Computed values

Calculations on VSb2F8 (C2/c) with r2SCAN+U yield an effective mass of holes at 4° to the a-axis of 38 mₑ.